compound, functional, r2SCAN band gap at 300 K [eV]
anhydrite (anhydrous calcium sulfate), r²SCAN, 5.85